Calculations on WNa₂O₂F₄ (Pbcn) with r2SCAN yield a highest polar longitudinal frequency of 990 cm-1.

With r²SCAN+U and HSE06, we obtain for AlNiBi₂O₆ (R3) a highest polar longitudinal frequency of 650 cm-1.